First-principles data

At the r2SCAN+SOC level, hole-type charge carriers in InAl2Sb3 (Cc, no. 9) (remark: The undoped crystal's own electrons and holes change the coefficient by 10 μV/K or more up to 10¹⁸ per cm³ at 900 K, and the second set's often at heavier doping and lower temperature too. Those values hang on the gap, and on giving electrons and holes the same relaxation time. r2SCAN usually makes a gap too narrow. HSE06 gives these bands a gap of 1.39 eV) shows a Seebeck coefficient at 600 K and a carrier concentration of 1e+18 cm⁻³ of 525 uV/K, a Seebeck coefficient at 600 K and a carrier concentration of 1e+19 cm⁻³ of 329 uV/K, a Seebeck coefficient at 600 K and a carrier concentration of 1e+20 cm⁻³ of 154 uV/K and a Seebeck coefficient at 600 K and a carrier concentration of 1e+21 cm⁻³ of 57 uV/K.
According to HSE06+SOC, hole-type charge carriers in ordered Cd0.5Zn0.5S (Pmc21, no. 26) has a Seebeck coefficient at 600 K and a carrier concentration of 1e+18 cm⁻³ of 637 uV/K, a Seebeck coefficient at 600 K and a carrier concentration of 1e+19 cm⁻³ of 440 uV/K, a Seebeck coefficient at 600 K and a carrier concentration of 1e+20 cm⁻³ of 257 uV/K and a Seebeck coefficient at 600 K and a carrier concentration of 1e+21 cm⁻³ of 115 uV/K.
According to HSE06+SOC, free carriers (electrons) in gallium orthotantalate (GaTaO4) (C2/m, no. 12) has a Seebeck coefficient at 600 K and a carrier concentration of 1e+18 cm⁻³ of -668 uV/K, a Seebeck coefficient at 600 K and a carrier concentration of 1e+19 cm⁻³ of -470 uV/K, a Seebeck coefficient at 600 K and a carrier concentration of 1e+20 cm⁻³ of -275 uV/K and a Seebeck coefficient at 600 K and a carrier concentration of 1e+21 cm⁻³ of -107 uV/K.
According to r2SCAN+SOC, free carriers (electrons) in X2-lutetium monosilicate (C2/c, no. 15) has a Seebeck coefficient at 600 K and a carrier concentration of 1e+18 cm⁻³ of -488 uV/K, a Seebeck coefficient at 600 K and a carrier concentration of 1e+19 cm⁻³ of -292 uV/K and a Seebeck coefficient at 600 K and a carrier concentration of 1e+20 cm⁻³ of -120 uV/K.
At the r2SCAN+SOC level, holes in TlBa2(OH)7 (C2/c) (remark: The holes are so heavy that they may hop rather than move in bands, which the calculation assumes) shows a Seebeck coefficient at 600 K and a carrier concentration of 1e+18 cm⁻³ of 762 uV/K, a Seebeck coefficient at 600 K and a carrier concentration of 1e+19 cm⁻³ of 564 uV/K, a Seebeck coefficient at 600 K and a carrier concentration of 1e+20 cm⁻³ of 365 uV/K and a Seebeck coefficient at 600 K and a carrier concentration of 1e+21 cm⁻³ of 166 uV/K.
According to HSE06+SOC, electrons in Bi2O2(TeO3) (Aem2) has a Seebeck coefficient at 600 K and a carrier concentration of 1e+18 cm⁻³ of -568 uV/K, a Seebeck coefficient at 600 K and a carrier concentration of 1e+19 cm⁻³ of -370 uV/K, a Seebeck coefficient at 600 K and a carrier concentration of 1e+20 cm⁻³ of -177 uV/K and a Seebeck coefficient at 600 K and a carrier concentration of 1e+21 cm⁻³ of -15 uV/K.
At the r2SCAN+SOC level, free carriers (electrons) in K3(B12H12)I (R-3m, no. 166) shows a Seebeck coefficient at 600 K and a carrier concentration of 1e+18 cm⁻³ of -477 uV/K, a Seebeck coefficient at 600 K and a carrier concentration of 1e+19 cm⁻³ of -282 uV/K and a Seebeck coefficient at 600 K and a carrier concentration of 1e+20 cm⁻³ of -113 uV/K.
According to r2SCAN+SOC, free carriers (electrons) in CuHg2BS4 (I-4, no. 82) (remark: The undoped crystal's own electrons and holes change the coefficient by 10 μV/K or more up to 10¹⁸ per cm³ at 600 K and up to 10¹⁹ at 900 K, and the second set's often at heavier doping and lower temperature too. Those values hang on the gap, and on giving electrons and holes the same relaxation time. r2SCAN usually makes a gap too narrow. HSE06 gives these bands a gap of 1.27 eV) has a Seebeck coefficient at 600 K and a carrier concentration of 1e+18 cm⁻³ of -304 uV/K, a Seebeck coefficient at 600 K and a carrier concentration of 1e+19 cm⁻³ of -158 uV/K and a Seebeck coefficient at 600 K and a carrier concentration of 1e+20 cm⁻³ of -91 uV/K.